First-principles data

1. cubic antiperovskite Na₃HTe: r²SCAN+rVV10 formation energy -0.80 eV/atom
2. KLaS₂ (potassium lanthanum sulfide) [No. 166]: r²SCAN+rVV10 density 3.51 g/cm³, energy above competing phases -108 meV/atom, cohesive energy 5.03 eV/atom
3. FeCo3AlSi [Immm]: r2SCAN meta-GGA largest atomic moment 2.99 μB, magnetisation 1.06 T, size of the spin polarisation at Fermi level 100 %, lead of parallel spins over the best other order 124 meV per magnetic atom
4. Pb₂HgCrO₆ [No. 2]: DFT (PBE) density 6.78 g/cm³, energy above competing phases -13 meV/atom, cohesive energy 4.24 eV/atom